DFT results

| compound | symmetry | theory | energy of formation [eV per atom] |
|---|---|---|---|
| CsRbGeTe2Se | C2/m | r2SCAN+rVV10 | -0.86 |
| Ge2 Y1 | P6/mmm | r²SCAN | -0.53 |
| Ni3 Rh3 Ru1 | P6₃/m | r²SCAN | 0.07 |
| B1 Be2 Si1 Zr2 | P6̄2m | r²SCAN | -0.70 |